First-principles data

KMgP (P4/nmm) by r²SCAN → centre of the most intense infrared absorption band 274 1/cm, IIR of the strongest band 817 km/mol, summed IR intensity ΣI_IR 1069 km/mol, maximum polar-mode LO frequency ωLO 365 1/cm
LaTa3O9 (Pnma) by r²SCAN → centre of the most intense infrared absorption band 578 1/cm, IIR of the strongest band 3072 km/mol, summed IR intensity ΣI_IR 20231 km/mol, maximum polar-mode LO frequency ωLO 906 1/cm
galaxite (manganese aluminum oxide) by PBEsol+U → centre of the most intense infrared absorption band 452 1/cm, IIR of the strongest band 3248 km/mol, summed IR intensity ΣI_IR 5034 km/mol, maximum polar-mode LO frequency ωLO 788 1/cm
beta-HfB2O5 by r²SCAN → centre of the most intense infrared absorption band 1121 1/cm, IIR of the strongest band 1193 km/mol, summed IR intensity ΣI_IR 8304 km/mol, maximum polar-mode LO frequency ωLO 1314 1/cm
CaAl2As2O7 (R32) by r²SCAN → centre of the most intense infrared absorption band 703 1/cm, IIR of the strongest band 2641 km/mol, summed IR intensity ΣI_IR 7470 km/mol, maximum polar-mode LO frequency ωLO 1081 1/cm
CaAgF6 (P-1) by r2SCAN and HSE06 → centre of the most intense infrared absorption band 361 1/cm, IIR of the strongest band 576 km/mol, summed IR intensity ΣI_IR 2269 km/mol, maximum polar-mode LO frequency ωLO 648 1/cm
Cu2HgSiSe2S2 (C2) by r²SCAN → centre of the most intense infrared absorption band 435 1/cm, IIR of the strongest band 607 km/mol, summed IR intensity ΣI_IR 2215 km/mol, maximum polar-mode LO frequency ωLO 501 1/cm
YFe(AsO4)2 (I-4m2) by r2SCAN+U and HSE06 → centre of the most intense infrared absorption band 748 1/cm, IIR of the strongest band 2923 km/mol, summed IR intensity ΣI_IR 9834 km/mol, maximum polar-mode LO frequency ωLO 970 1/cm
SrBi3Fe3TiO12 (R3) by r2SCAN+U and HSE06 → centre of the most intense infrared absorption band 249 1/cm, IIR of the strongest band 5224 km/mol, summed IR intensity ΣI_IR 25487 km/mol, maximum polar-mode LO frequency ωLO 766 1/cm
Aurivillius-phase SrBi2Ta2O9 (Cmc21) by r²SCAN → centre of the most intense infrared absorption band 188 1/cm, IIR of the strongest band 3112 km/mol, summed IR intensity ΣI_IR 21468 km/mol, maximum polar-mode LO frequency ωLO 922 1/cm
tungsten dinitride (Fd-3m) by r²SCAN → centre of the most intense infrared absorption band 648 1/cm, IIR of the strongest band 29085 km/mol, summed IR intensity ΣI_IR 29119 km/mol, maximum polar-mode LO frequency ωLO 1076 1/cm
cobalt tetrafluoroborate (C2/c) by r2SCAN+U+rVV10 and HSE06 → centre of the most intense infrared absorption band 954 1/cm, IIR of the strongest band 1310 km/mol, summed IR intensity ΣI_IR 4207 km/mol, maximum polar-mode LO frequency ωLO 1337 1/cm